Computed values

When PtSn(10-10) (P63/mmc) on top of ZrOS(110) (P213) is calculated with r2SCAN+rVV10, the closest atomic contact across the interface is 2.23 Å and the interface dipole potential step ΔV is 0.0513 eV.